La8Ga2Bi (C2/m) | r²SCAN | magnitude of e²qQ/h at the Bi site 108 MHz | maximum bismuth nuclear quadrupole resonance (NQR) frequency 16.9 MHz